r2SCAN run on CaPdSi (Pnma, no. 62) finished: volume of the conventional unit cell = 227.3 Å³, number of atoms in the cell = 12
SCAN+rVV10 run on NbNi₄ (I4/m, no. 87) finished: unit-cell volume = 115.6 Å³, number of formula units Z = 2